Hf₂TiNi₉ (P4/mmm) by r2SCAN → D(EF) with spin-orbit interaction 0.15 per eV per atom, cohesive energy with SOC 5.28 eV/atom
Ba₄Pt(100) slab (P2/m), Ba termination above Ba and Pt by r2SCAN+rVV10 → work function φ 2.48 eV
Y4Al4O11 (P1) by HSE06 → electronic contribution to the dielectric constant 4.45, real part of the refractive index 2.11, n_max − n_min 0.104, below-gap reflectance 0.127, electronic polarizability 25.9 Å³ per formula unit
VPtS2Te2 (P2/m) by r2SCAN+D3(BJ) → cell volume per atom 22.5 A^3/atom
La8RuSn2 (C2/m) by r2SCAN → Vzz(Ru) 13.0 ×10²¹ V/m², asymmetry parameter of the electric field gradient at Ru 0.98, size of the Ru NMR quadrupolar coupling CQ 145 MHz, highest Ru NQR frequency 38.4 MHz, Vzz(Sn) -5.38 ×10²¹ V/m², asymmetry parameter of the electric field gradient at Sn 0.85
Co₃Pd₄Ni (Pmm2), uniaxial [010] strain of +1% by PBEsol → lattice constant a 2.645 Å, lattice constant b 4.273 Å, lattice constant c 9.029 Å, D_calc 10.76 g/cm³, average nearest-neighbor distance 2.560 Å, minimum first-shell distance around Pd 2.552 Å
Sr₂Zn₄Ge₃Si (P-4m2) by r2SCAN → Vzz(Sr) 2.07 ×10²¹ V/m², asymmetry parameter of the electric field gradient at Sr 0.13, size of the Sr NMR quadrupolar coupling CQ 15.3 MHz, highest Sr NQR frequency 2.54 MHz, Vzz(Si) -4.94 ×10²¹ V/m², asymmetry parameter of the electric field gradient at Si 0.00
InTi₅Se₈ (C2/m) by HSE06 → calculated electronic band gap 0.50 eV
Ti deposited on AlAs (001) by r2SCAN with HSE06 band edges (remark: this method failed a lab check: a barrier's change between two contacts on one III–V crystal; this method failed a lab check: a barrier's change between two nitrides or other such compounds on Si or Ge) → barrier height ΦBn 0.765 eV, barrier height ΦBp 1.23 eV
CsCl-type ThBi by r2SCAN+SOC → cell volume per atom 30.5 A^3/atom
Ba₃In(BO₃)₃ (R-3), neutral barium vacancy (V_Ba), Ba-rich regime by r2SCAN → formation enthalpy 9.73 eV
Ba₃CaSn₂(011) slab (Ibam), Sn termination above Ba, from the bulk band edges by r2SCAN → E_vac − E_VBM 3.00 eV